Simulation summary

filled skutterudite CeFe4P12 (Im-3) was studied in r²SCAN, where its energy spacing of the two uppermost valence bands equals 0.04 eV. Within r²SCAN, Bi2AuNpO8 (P-1) is found to have an energy spacing of the two uppermost valence bands of 0.47 eV.